Simulation summary

When V₂NiS₄(010) (C2/m, #12) (4.8 Å thick layer) is calculated with PBEsol+DMFT, the electronic heat capacity coefficient γ is 19.320 mJ/(mol K²).

We ran r²SCAN on ZnAl2GeN4 (I-42m) and found that its isochoric heat capacity (50 K) is 9.6 J/(mol K), its isochoric heat capacity (100 K) is 38.4 J/(mol K), its isochoric heat capacity (200 K) is 91.2 J/(mol K), its isochoric heat capacity (298 K) is 129.6 J/(mol K), its isochoric heat capacity (600 K) is 176.0 J/(mol K) and its isochoric heat capacity (1000 K) is 190.4 J/(mol K).

When Au₄Na₆K (P6̄m2, #187) is calculated with r²SCAN, the energy above hull is 35 meV/atom, the cohesive energy is 2.17 eV/atom, the states at Fermi level is 0.39 per eV per atom, the unenhanced Sommerfeld coefficient is 10.0 mJ/(mol K²), the density is 5.51 g/cm³ and the formation energy with spin-orbit coupling is -0.245 eV/atom.

We ran PBEsol+DMFT on NiCo₂Si₂ (P3m1, #156) and found that its electronic heat capacity coefficient γ is 39.415 mJ/(mol K²).

When PtMgCa₂O₆ (C2/m, #12) is calculated with r²SCAN, the energy above hull is 73 meV/atom, the cohesive energy is 4.95 eV/atom, the states at Fermi level is 0.33 per eV per atom, the unenhanced Sommerfeld coefficient is 7.8 mJ/(mol K²), the density is 5.67 g/cm³ and the formation energy with spin-orbit coupling is -2.110 eV/atom.

We ran PBEsol+DMFT on In₄Co₆BiAu (P3m1, #156) and found that its electronic heat capacity coefficient γ is 41.86 mJ/(mol K²).

We ran r²SCAN+rVV10 on PtCo₂Se₆ (C2/m, #12) and found that its energy above hull is 78 meV/atom, its cohesive energy is 3.90 eV/atom, its states at Fermi level is 0.50 per eV per atom, its unenhanced Sommerfeld coefficient is 10.53 mJ/(mol K²), its density is 7.35 g/cm³ and its formation energy with spin-orbit coupling is -0.313 eV/atom.

When Rh4CuAl3 (Pmmm) is calculated with PBEsol+DMFT, the electronic heat capacity coefficient γ is 9.880 mJ/(mol K²).